GFN1-xTB (tight binding) gives B5P3AsSb (#160) a conventional cell volume (hexagonal axes) of 392.2 Å³, a number of formula units Z of 3 and a volume per atom of 13.07 Å³.
r²SCAN predicts that V6O13 (hexavanadium tridecaoxide) (#69) has a volume of the conventional unit cell of 859.6 Å³, a number of atoms in the cell of 76 and a volume per atom of 11.31 Å³.
r²SCAN predicts that BaSr2In3Sn3H3 (#146) has a volume of the unit cell (hexagonal axes, Z = 3) of 918.4 Å³.
PET-OMat-S (machine-learned potential) gives Zr3Ru2Sn3 (#189) a unit cell volume (Z = 1) of 162.7 Å³ and a volume per atom of 20.34 Å³.
revPBE predicts that CsCl-type LiAg (Pm-3m) has a volume of the conventional unit cell of 33.45 Å³ and a number of atoms in the cell of 2.
HSE predicts that Rb3KIn4Sb4H4 (#160) has a volume of the unit cell (hexagonal axes) of 1467 Å³, a number of formula units Z of 3 and a volume per atom of 30.55 Å³.
r2SCAN+SOC gives Sc2HfIn (P4/mmm) a unit cell volume of 90.96 Å³ and a number of atoms in the cell of 4.
MACE-MPA-0 (machine-learned potential) gives Rb5CuO2Te (P4/mmm) a unit cell volume (9 atoms) of 301.2 Å³ and a volume per atom of 33.46 Å³.
HSE gives Cs5I4Br (Cmmm) a cell volume V of 1233 Å³, a number of formula units Z of 2 and a volume per atom of 61.63 Å³.
r²SCAN predicts that Li2PrPb6 (#139) has a unit cell volume of 496.8 Å³ and a number of atoms in the cell of 18.
GGA-PBEsol predicts that Sr4Cd4SiGe3 (#107) has a volume of the conventional unit cell of 607.2 Å³ and a number of formula units Z of 2.
r²SCAN gives ScNi2Si3 (#139) a cell volume (Z = 4) of 372.7 Å³.